{"formula": "YMnGeO5", "sg": "P-1, No. 2", "xc": "r2SCAN+U", "energy offset ΔE to the next same-spin valence band [eV]": 0.10}
{"formula": "Sc3Si6N11", "sg": "P4bm, No. 100", "xc": "hybrid DFT (HSE06)", "calculated bandgap [eV]": 3.69}
{"formula": "Sc2MoNi9", "sg": "P4/mmm, No. 123", "xc": "DFT (r2SCAN)", "reflectance dip wavelength [nm]": 690, "dip reflectance [%]": 60}
{"formula": "MgAg2TiSe4", "sg": "I-4", "case": "neutral Se vacancy, 32-atom cell", "xc": "DFT-LDA", "calculated maximum bandgap in the neighbourhood of the Fermi energy [eV]": 1.054, "calculated HOMO-LUMO gap [eV]": 1.054}
{"formula": "MgScPdCu", "sg": "F-43m, No. 216", "xc": "DFT (PBEsol)", "θD from the mean sound velocity [K]": 326.6}
{"formula": "zinc blende MgS", "experiment": "MgS (Fm-3m): refractive index 2.271 (at 589 nm, 298 K); MgS (rock-salt, Fm-3m): electronic permittivity 5.11", "xc": "r2SCAN shifted to the HSE06 gap", "static refractive index n(0)": 1.97, "high-frequency dielectric constant": 3.87, "refractive index at 589 nm": 2.02, "constringence": 25, "photon energy hν at the 1 per micron onset of direct absorption [eV]": 4.54, "calculated onset–gap separation (E_onset − E_gap) [eV]": 0.01}
{"formula": "Sn2TiPtSe8", "sg": "P2/m, No. 10", "case": "2 GPa", "xc": "r2SCAN+rVV10", "N(E) within ~0.4 eV of EF [states/eV per atom]": 0.215}
{"formula": "cubic BaSe(100)/cubic Si(111)", "xc": "r2SCAN+rVV10 with HSE06 band edges", "valence band offset of the film with respect to the substrate [eV]": -1.66, "conduction band offset of the film with respect to the substrate [eV]": -0.108}
{"formula": "Ba(N3)Cl", "sg": "P2_1/m, No. 11", "xc": "DFT (r2SCAN)", "mh* (10° from a) [m₀]": 3.9, "hole mass along the b-axis [m₀]": 13, "mh* (10° from c*) [m₀]": 20}
{"formula": "WFeNi2", "sg": "I-4m2, No. 119", "xc": "DFT (r2SCAN)", "CIELAB lightness": 81, "CIELAB a*": -2, "CIELAB yellow-blue coordinate b*": -1, "C*ab": 2}
{"formula": "PbSe2", "sg": "I4/mcm", "case": "+1.5% uniaxial strain along [100]", "xc": "optPBE-vdW", "remark": "without LO-TO splitting", "highest optical phonon frequency at Γ [1/cm]": 247}
{"formula": "Cs4BaSr3Bi4", "sg": "I-42m", "xc": "DFT (r2SCAN)", "remark": "without LO-TO splitting", "highest optical phonon frequency at Γ [1/cm]": 133}
{"formula": "Th2Ni7", "sg": "R-3m, No. 166", "xc": "DFT (r2SCAN)", "ħω_p [eV]": 2.14, "rms Fermi velocity ⟨v_F²⟩^(1/2) [×10⁵ m/s]": 1.83, "ρ0λ product [×10⁻¹⁶ Ω m²]": 24.4, "ħω_p,min [eV]": 2.02, "maximum plasma frequency [eV]": 2.35, "resistivity–mean free path product along the best axis [×10⁻¹⁶ Ω m²]": 21.5}
{"formula": "CdAs2", "sg": "I4122", "xc": "DFT (r2SCAN)", "Fröhlich coupling constant αh": 0.37, "Frohlich parameter (electron)": 0.41}
{"formula": "BaPb2Sn3Te6", "sg": "C2/m, No. 12", "xc": "r2SCAN+rVV10", "cell volume per atom [Å³/atom]": 34.6}
{"formula": "AuInAl", "sg": "P4/nmm, No. 129", "xc": "DFT (r2SCAN)", "small-sphere absorption in water over the 400–700 nm range [μm²/μm³]": 13, "small-sphere absorption in water over the 700–1350 nm range [μm²/μm³]": 5.2}
{"formula": "Mo2TeSeS2", "sg": "P3m1, No. 156", "xc": "r2SCAN+rVV10", "reflectivity at 450 nm [%]": 47, "reflectivity at 550 nm [%]": 43, "reflectivity at 633 nm [%]": 41, "reflectivity at 650 nm [%]": 41}
{"formula": "CdI2-type SiS2", "case": "nanosheet, 1L nanosheet", "xc": "rMS-RPBEl", "electron band mass [m₀]": 0.27}
{"formula": "rock salt NaF", "case": "mobile holes (h⁺)", "xc": "HSE06 + spin-orbit coupling", "remark": "The holes are so heavy that they may hop rather than move in bands, which the calculation assumes", "maximum PF/τ at 300 K [×10¹⁰ W/(m K² s)]": 17, "maximum PF/τ at 600 K [×10¹⁰ W/(m K² s)]": 36, "maximum PF/τ at 900 K [×10¹⁰ W/(m K² s)]": 45}
{"formula": "CaPt3AuB", "sg": "P6/mmm, No. 191", "xc": "DFT (r2SCAN)", "bulk modulus [GPa]": 162}
{"formula": "cubic Gd2O3(110)/cubic K3AuO(110)", "xc": "r2SCAN+rVV10 with HSE06 band edges", "remark": "4f levels left out", "valence band offset of the film with respect to the substrate [eV]": -0.90, "conduction band offset of the film with respect to the substrate [eV]": 3.08}
{"formula": "MoGaAl", "sg": "P1, No. 1", "xc": "DFT (r2SCAN)", "average volume of molybdenum atoms by Bader partitioning [Å³]": 20.2, "average volume of gallium atoms by Bader partitioning [Å³]": 16.2, "average volume of aluminum atoms by Bader partitioning [Å³]": 9.0}
{"formula": "Sc2AlGe2", "sg": "C2/m, No. 12", "xc": "DFT (r2SCAN)", "Al–Ge nearest-neighbor distance [Å]": 2.50, "nearest-neighbour Ge–Ge distance [Å]": 2.55, "Sc–Ge nearest-neighbor distance [Å]": 2.80}
{"formula": "LaB3O6", "sg": "P2_1/c, No. 14", "experiment": "LaB3O6 (monoclinic, C2/c): density 4.18 g/cm³ (single crystal)", "xc": "DFT (r2SCAN)", "energy above the convex hull [meV atom⁻¹]": 2, "atomization energy per atom [eV atom⁻¹]": 6.94, "density [g/cm^3]": 4.88}
{"formula": "K3Y3PuSe8", "sg": "R-3m, No. 166", "xc": "r2SCAN+rVV10", "energy above the convex hull [meV atom⁻¹]": 40, "atomization energy per atom [eV atom⁻¹]": 4.68, "density [g/cm^3]": 4.58, "SOC-corrected formation energy [eV atom⁻¹]": -1.949}
{"formula": "defect chalcopyrite HgIn2Te4", "experiment": "band gap 0.86 eV (defect chalcopyrite (uncertain), 298 K)", "xc": "DD-r2SCANH with spin-orbit coupling", "calculated bandgap [eV]": 1.15}
{"formula": "Al3O3N", "sg": "R-3m, No. 166", "case": "native N interstitial, at the allowed chemical potentials that minimize its formation energy", "xc": "r2SCAN with HSE06 band edges", "remark": "further charges may be stable", "formation energy in the +3 charge state with the Fermi level at the valence band maximum [eV]": 2.10, "formation energy in the +2 charge state with the Fermi level at the valence band maximum [eV]": 2.48, "formation energy in the +1 charge state with the Fermi level at the valence band maximum [eV]": 3.61, "formation energy in the 0 charge state with the Fermi level at the valence band maximum [eV]": 6.13, "formation energy in the -1 charge state with the Fermi level at the valence band maximum [eV]": 9.46, "formation energy in the -2 charge state with the Fermi level at the valence band maximum [eV]": 13.56}
{"formula": "SrAgRhGe2", "sg": "I4/mmm, No. 139", "case": "random solid solution", "xc": "DFT (r2SCAN)", "average silver–germanium nearest-neighbour (NN) separation [Å]": 2.63, "average rhodium–germanium nearest-neighbour (NN) separation [Å]": 2.48}
{"formula": "Sr2NiRh4Sn3", "sg": "P-4m2, No. 115", "xc": "DFT (r2SCAN)", "density of states at the Fermi level [per eV per atom]": 0.54}
{"formula": "Hf2FeAl3", "sg": "R-3m, No. 166", "xc": "DFT (r2SCAN)", "mean net atomic charge of Hf from Bader analysis [e]": 1.07, "mean net atomic charge of Fe from Bader analysis [e]": -1.72, "mean net atomic charge of Al from Bader analysis [e]": -0.14}
{"formula": "beta-GeSe2", "sg": "P2_1/c, No. 14", "xc": "r2SCAN+rVV10", "second-order elastic constant C46 [GPa]": -0.9}
{"formula": "Y2ScAg3", "sg": "P4/mmm, No. 123", "xc": "hybrid DFT (HSE06)", "formation energy [eV atom⁻¹]": -0.32}